First-principles data

intermetallic Ni2Cu3 (space group R-3m) by MACE-MPA-0 (machine-learned potential) → volume of the conventional unit cell (hexagonal axes) 172.0 Å³, number of atoms in the cell 15, volume per atom 11.47 Å³
C12H9Ag3As2N2O12 (space group P-1) by r2SCAN+rVV10 → volume of the conventional unit cell 891.2 Å³, number of atoms in the cell 80, volume per atom 11.14 Å³
intermetallic Ti6HfAl (space group P-6m2) by rev-vdW-DF2 → volume of the unit cell (Z = 1) 139.2 Å³
HfSi (hafnium silicide) (space group Cmcm) by PET-MAD-S 1.6 (machine-learned potential) (remark: doubtful: it relaxed to a cell whose proportions differ from the given one's by over 8%) → unit cell volume (8 atoms) 155.2 Å³
Ag2InGaSe4 (silver indium gallium selenide) (space group I-42m) by r2SCAN → volume of the unit cell (16 atoms) 422.2 Å³
TlSn2I5 (thallium tin iodide) (space group I4/mcm) by r2SCAN+rVV10 → cell volume (32 atoms) 1179 Å³
La2Mg2Ir3Si3 (lanthanum magnesium iridium silicide) (space group P-4m2) by PBE → volume of the unit cell (Z = 1) 204.9 Å³
IrRuRh4Ni2Al8 (space group Imm2) by PET-OMat-S (machine-learned potential) → volume of the conventional unit cell (32 atoms) 423.0 Å³, volume per atom 13.22 Å³
Ni3Ti-type HfPd3 by PBE+D3 → unit cell volume 249.9 Å³, number of formula units Z 4, volume per atom 15.62 Å³
Ag3RhPt5 (space group Fmm2) by r2SCAN → volume of the unit cell 564.4 Å³, number of formula units Z 4
La3Th3PaO13 (lanthanum thorium protactinium oxide) (space group R3) by r2SCAN → cell volume (hexagonal axes, 60 atoms) 936.6 Å³
Cu3Au-type VIr3 by MACE-MPA-0 (machine-learned potential) → cell volume 56.61 Å³, number of formula units Z 1, volume per atom 14.15 Å³
Sc3Zr2Si3 (scandium zirconium silicide) (space group P63/mcm) by r2SCAN → cell volume 314.4 Å³, number of formula units Z 2
BNH2 (space group R3m) by r2SCAN+rVV10 → unit-cell volume (hexagonal axes) 77.40 Å³, number of atoms in the cell 12
CaMgAsCl (space group R-3m) by vdW-DF3-opt1 → volume of the unit cell (hexagonal axes) 570.2 Å³, number of atoms in the cell 24
Cu3PSe4 (space group I-42m) by optPBE-vdW → cell volume V (16 atoms) 346.4 Å³
BaLa2HfO6 (barium lanthanum hafnium oxide) (space group R32) by PBEsol → unit cell volume (hexagonal axes) 519.1 Å³, number of formula units Z 3
Be4Si11H21 (space group P-1) by r2SCAN → cell volume (Z = 2) 1182 Å³
Cd2Zn3S3Se2 (space group Imm2) by MACE-MPA-0+D3(BJ) (machine-learned potential) → conventional cell volume 459.9 Å³, number of atoms in the cell 20, volume per atom 22.99 Å³
NaOsH2Cl8 (space group C2/m) by r2SCAN+rVV10 → cell volume 543.4 Å³, number of formula units Z 2, volume per atom 22.64 Å³
In (space group Pm-3m) by LDA → unit cell volume 26.45 Å³, number of atoms in the cell 1, volume per atom 26.45 Å³
intermetallic Mo2RhCu (space group Pmmm) by LDA → cell volume 54.32 Å³, number of formula units Z 1, volume per atom 13.58 Å³
Dy2VO5 (dysprosium vanadium oxide) (space group P21/c) by r2SCAN+U → unit cell volume 429.4 Å³, number of formula units Z 4
intermetallic NiAg2Cu3Ir (space group Cm) by r2SCAN → unit-cell volume 187.7 Å³, number of atoms in the cell 14
Ag3VSe3S (space group R3m) by r2SCAN+rVV10 → conventional cell volume (hexagonal axes, 24 atoms) 659.8 Å³
ThRh2As (thorium rhodium arsenide) (space group Pnma) by r2SCAN+rVV10 → conventional cell volume (16 atoms) 292.6 Å³
rhombohedral CrCl3 by LDA → volume of the unit cell (hexagonal axes, Z = 6) 486.0 Å³
LaY3PSbBi2 (space group Pm) by r2SCAN → cell volume (Z = 1) 241.1 Å³
LiMnCrO4 (lithium manganese chromium oxide) (space group P4122) by r2SCANh → conventional cell volume 270.5 Å³, number of formula units Z 4, volume per atom 9.660 Å³
CH5NO2 (space group Pc) by r2SCAN+D3(BJ)-ATM → volume of the conventional unit cell 153.1 Å³, number of formula units Z 2
Cd2ZnS3 (cadmium zinc sulfide) (space group F222) by LDA → unit cell volume (Z = 4) 529.2 Å³
intermetallic MnFe3Ni4 (space group I4/mmm) by MEAM (force field) → cell volume (16 atoms) 184.8 Å³